DFT results

HISS gives GaCuSeTe (I2_12_12_1) a unit cell volume of 392.1 Å³, a number of formula units Z of 4 and a volume per atom of 24.51 Å³.
PBEsol gives Zr2Mn6B (Fm-3m) a volume of the conventional unit cell (Z = 4) of 459.4 Å³.
PET-OMat-S (machine-learned potential) predicts that SnCdCu2Se2Te2 (Fmm2) has a unit cell volume (32 atoms) of 899.8 Å³ and a volume per atom of 28.12 Å³.
PBEsol predicts that AlLi2Ti (Fm-3m) has a unit cell volume (16 atoms) of 231.6 Å³ and a volume per atom of 14.47 Å³.
PBE gives Zn3HgS2Se2 (Pmm2) a unit cell volume of 187.2 Å³, a number of atoms in the cell of 8 and a volume per atom of 23.39 Å³.
LDA predicts that Sc2CdO4 (Fd-3m) has a conventional cell volume of 702.8 Å³ and a number of formula units Z of 8.
r²SCAN+D3(BJ) gives SnLi2F6 (P-31m) a unit-cell volume (9 atoms) of 94.27 Å³.
LDA predicts that Ga4NPAs2 (P-42m) has a unit cell volume (8 atoms) of 147.3 Å³.